By experiment, one obtains for K7Ta(SO4)6 (R-3, hexagonal axes, Z = 3) a unit-cell volume of 1800 Å³.